Computed values

Sr2TeF2 (I4/mmm), hydrogen in an interstitial position (H_{i})
functional: HSE06
charge-state transition level (-/+) referenced to the VBM: 1.41 eV
charge-state transition level (-/+) under the CBM: 1.71 eV

WVSi2C4 (P3m1)
functional: SevenNet-0 (machine-learned potential)
remark: without LO-TO splitting
highest optical phonon frequency at Γ: 797 1/cm

CaFeCoC2 (I-4m2)
functional: r²SCAN
cobalt electric field gradient (Vzz): 1.37 ×10²¹ V/m²
(Vxx − Vyy)/Vzz at the Co site: 0.00
Co NQCC (absolute value): 13.9 MHz
position of the highest-frequency peak in the cobalt NQR spectrum: 2.98 MHz
carbon electric field gradient (Vzz): 1.02 ×10²¹ V/m²
(Vxx − Vyy)/Vzz at the C site: 0.61

Ti2Ge (P4/nmm)
functional: LDA (VWN)
remark: doubtful: it includes the strain energy of another functional's geometry
energy relative to the P-62m phase: 21.24 meV atom⁻¹

Sr-Ta-Ni compound Sr3Ta3Ni4 (Cmcm)
functional: r²SCAN
average volume per atom: 27 A^3/atom

La14MgIn (P4/mmm)
functional: r²SCAN
average volume per atom: 36 A^3/atom

MnZrS4 (P2/m)
functional: r2SCAN+rVV10
logarithmic volume derivative of the magnetic moment: 0.26
bulk modulus: 29.3 GPa

LaScO3/La0.5Bi0.5LuO3 interface, strained to La0.5Bi0.5LuO3 (001)
functional: a dielectric-dependent hybrid + spin-orbit coupling
remark: this method failed a lab check: barrier for electrons
barrier height for electrons going from LaScO3 to La0.5Bi0.5LuO3: -1.305 eV

Zr-Ag-Au compound Zr6AgAu (I4/mmm)
functional: r²SCAN
average volume per atom: 22 A^3/atom

Sr-Ir-Sn compound SrIrSn3 (I4mm), 193Ir Mössbauer spectrum
functional: r²SCAN
Ir isomer shift relative to Ir metal: -0.35 mm/s

Cu2InTe2S (Cc)
functional: r2SCAN+rVV10
indium electric field gradient (Vzz): -3.87 ×10²¹ V/m²
(Vxx − Vyy)/Vzz at the In site: 0.60
In NQCC (absolute value): 72.2 MHz
position of the highest-frequency peak in the indium NQR spectrum: 11.7 MHz
sulfur electric field gradient (Vzz): 4.99 ×10²¹ V/m²
(Vxx − Vyy)/Vzz at the S site: 0.13

Ba3Lu2S6 (I4/mmm)
functional: r²SCAN
average volume per atom: 29 A^3/atom

cerium titanium nitride CeTi7N8 (Fm-3m)
functional: r²SCAN
average volume per atom: 10 A^3/atom

B6P (R-3m), substitutional nitrogen impurity at the phosphorus site (N_{P})
functional: r2SCAN with HSE06 band edges
charge-state transition level (-/0) referenced to the VBM: 2.15 eV
charge-state transition level (-/0) under the CBM: 1.06 eV
charge-state transition level (2-/-) referenced to the VBM: 3.15 eV
charge-state transition level (2-/-) under the CBM: 0.07 eV

amorphous Ba36Al35Hf29 oxide
functional: r2SCAN+rVV10
remark: a learned potential made the glass
specific heat capacity in the harmonic approximation at 500 K: 0.407 J g⁻¹ K⁻¹
specific heat capacity in the harmonic approximation at 600 K: 0.421 J g⁻¹ K⁻¹

In3AsSe6 (P-1)
functional: r²SCAN
average volume per atom: 28 A^3/atom